Sn4CoFe (#97)
functional: PBEsol
volume of the unit cell (Z = 2): 214.8 Å³

La4O (Pm-3m)
functional: HISS
volume of the unit cell (5 atoms): 144.8 Å³

YRbS2 (#160)
functional: WC
volume of the unit cell (hexagonal axes): 319.8 Å³
number of formula units Z: 3

Co2BaO4 (#64)
functional: r²SCAN+U
volume of the unit cell (Z = 4): 439.0 Å³

AlZn2Sc (#123)
functional: PET-OMat-S (machine-learned potential)
volume of the unit cell (Z = 1): 67.91 Å³

NbMg3SbO8 (#160)
functional: SevenNet-l3i5 (machine-learned potential)
volume of the unit cell (hexagonal axes, 39 atoms): 484.0 Å³

Mo2Ca3O7 (#36)
functional: r²SCAN
volume of the unit cell (48 atoms): 603.8 Å³

BAl6P2As5 (#44)
functional: PBEsol
volume of the unit cell (Z = 2): 582.0 Å³

Zr12C6AsP2Se3 (#189)
functional: SevenNet-0 (machine-learned potential)
volume of the unit cell (24 atoms): 394.7 Å³

CoNdSi (#129)
functional: r²SCAN
volume of the unit cell (6 atoms): 114.3 Å³

NbTiSr2O6 (#123)
functional: PBEsol
volume of the unit cell (Z = 1): 124.2 Å³

magnesium hafnate (#148)
functional: r²SCAN
volume of the unit cell (hexagonal axes): 343.9 Å³
number of formula units Z: 6

Al3Fe5 (#65)
functional: EAM (force field)
volume of the unit cell: 206.7 Å³
number of atoms in the cell: 16

Ru5Mo (#65)
functional: SevenNet-l3i5 (machine-learned potential)
volume of the unit cell (12 atoms): 171.2 Å³
volume per atom: 14.26 Å³

AlTi4SiN2 (#38)
functional: r²SCAN
volume of the unit cell: 199.5 Å³
number of atoms in the cell: 16
volume per atom: 12.47 Å³

ScTiCu4InGa (P4/mmm)
functional: PBEsol
volume of the unit cell (8 atoms): 120.7 Å³

Pd3YSi2 (#74)
functional: r²SCAN
volume of the unit cell (Z = 4): 397.4 Å³

sulvanite copper niobium selenide (#215)
functional: PET-OMAD-S (machine-learned potential)
volume of the unit cell: 174.4 Å³
number of atoms in the cell: 8

tin arsenide (#12)
functional: r²SCAN+rVV10
volume of the unit cell (24 atoms): 669.4 Å³

MgAl14O30N2H6 (#2)
functional: r²SCAN+rVV10
volume of the unit cell: 451.6 Å³
number of formula units Z: 1

Co4CaSrAs4 (#97)
functional: r²SCAN
volume of the unit cell (20 atoms): 329.6 Å³

Ga4PAs3 (#160)
functional: MACE-MPA-0 (machine-learned potential)
volume of the unit cell (hexagonal axes): 549.9 Å³
number of formula units Z: 3
volume per atom: 22.91 Å³

NiMoSi (#216)
functional: SevenNet-l3i5 (machine-learned potential)
volume of the unit cell: 175.4 Å³
number of formula units Z: 4

In3BN2P2 (#156)
functional: SevenNet-l3i5 (machine-learned potential)
volume of the unit cell: 138.3 Å³
number of formula units Z: 1